Computed values

compound & symmetry & method & remark & result \\
\hline
Au₄Cu₄In & #87 & PET-OMat-S (machine-learned potential) & doubtful: it relaxed to a cell whose proportions differ from the given one's by over 8% & cell volume V (Z = 2) 286.3 Å³; volume per atom 15.91 Å³ \\
BaFe2HfO6 & P4/mmm & DFT (PBEsol) & - & unit cell volume 104.7 Å³; number of formula units Z 1; volume per atom 10.47 Å³ \\
LaEr₂Ga & #123 & MACE-MPA-0 (machine-learned potential) & - & cell volume 112.1 Å³; number of formula units Z 1 \\
Ba₂SnBi₂ & #71 & r2SCAN+rVV10 & - & cell volume V (10 atoms) 376.3 Å³; volume per atom 37.63 Å³ \\
MgZn2O3 & Cmc21 & rigid-ion Morse (force field) & - & conventional cell volume (Z = 4) 282.5 Å³ \\
BaSiF & R-3m & vdW-DF3-opt2 & - & cell volume (hexagonal axes, Z = 6) 413.8 Å³ \\
La₄MgMo₂O₁₂ & #2 & r2SCAN+U & - & unit cell volume (19 atoms) 259.2 Å³; volume per atom 13.64 Å³ \\
RbKCaH₄ & #107 & PET-OMAD-S (machine-learned potential) & - & conventional cell volume (14 atoms) 277.8 Å³ \\
ordered Cd₀.₂₅Hg₀.₇₅Se & #160 & SevenNet-l3i5 (machine-learned potential) & - & unit cell volume (hexagonal axes, 24 atoms) 736.2 Å³ \\
MoW₂H₃ & #63 & r2SCAN meta-GGA & - & cell volume V (Z = 4) 210.1 Å³ \\
Mg₂HfSe₄ & #74 & r2SCAN meta-GGA & - & unit cell volume 693.3 Å³; number of formula units Z 4; volume per atom 24.76 Å³ \\
KAgBr2 & P4/nmm & DFT (PBEsol) & - & unit cell volume 253.6 Å³; number of formula units Z 2 \\
Na2HgSnS2Te2 & Fmm2 & r2SCAN meta-GGA & - & unit cell volume (Z = 4) 1037 Å³ \\
EuAgCuGe₂ & #22 & HSE06 hybrid DFT & - & unit-cell volume (20 atoms) 396.9 Å³ \\
half-Heusler DyPtBi & - & DFT (PBEsol) & - & cell volume V (Z = 4) 296.0 Å³ \\
fluorite-type AuGa₂ & - & HSE06+D3 & - & unit-cell volume (12 atoms) 215.9 Å³ \\
PrMo2Si2C & P4/mmm & DFT (PBE) & - & unit cell volume (6 atoms) 97.56 Å³ \\
HgZn₄S₃Te₂ & #160 & PBEsol+D3(BJ) & - & conventional cell volume (hexagonal axes) 708.5 Å³; number of formula units Z 3 \\
ordered Ge₀.₂₅Si₀.₇₅ & #115 & r2SCAN meta-GGA & - & cell volume 82.97 Å³; number of atoms in the cell 4; volume per atom 20.74 Å³ \\
B1 PbTe & - & DFT-LDA & - & unit-cell volume (Z = 4) 261.6 Å³ \\
ordered AlSb₀.₅As₀.₅ & #115 & DFT (PBE) & - & volume of the unit cell (4 atoms) 107.1 Å³; volume per atom 26.78 Å³ \\
Be₂PoTe & #122 & r2SCAN meta-GGA & - & unit-cell volume 382.4 Å³; number of formula units Z 4 \\
Pb₂ZnMoO₆ & #44 & r2SCAN+U & - & cell volume V (20 atoms) 281.2 Å³ \\
Ca₂AgZn & #225 & r2SCAN meta-GGA & - & conventional cell volume (16 atoms) 395.8 Å³; volume per atom 24.74 Å³ \\
pyrite FeS2 & Pa-3 & DFT (PBEsol) & - & unit cell volume 152.2 Å³; number of formula units Z 4; volume per atom 12.69 Å³ \\
NbVAs₄ & #8 & PET-OMat-S (machine-learned potential) & - & volume of the unit cell 209.4 Å³; number of atoms in the cell 12 \\
CaSeO₃ & #14 & r2SCAN meta-GGA & - & unit cell volume (Z = 4) 283.4 Å³ \\
Ti₂AgAl₃ & #65 & PET-OMat-S (machine-learned potential) & - & volume of the conventional unit cell 195.7 Å³; number of formula units Z 2 \\
Hg₂GeSe₄ & #227 & r2SCAN+rVV10 & - & unit cell volume 1422 Å³; number of formula units Z 8 \\
Mn₂V₃O₈ & #148 & r2SCAN meta-GGA & - & unit cell volume (hexagonal axes, Z = 3) 439.1 Å³; volume per atom 11.26 Å³ \\
Sr₂Mg₂ZnCu₃Si₄ & #8 & HSE06 hybrid DFT & - & cell volume (Z = 2) 453.0 Å³ \\
In₂SeS₂ & #109 & r2SCAN+rVV10 & - & unit cell volume 603.2 Å³; number of formula units Z 4 \\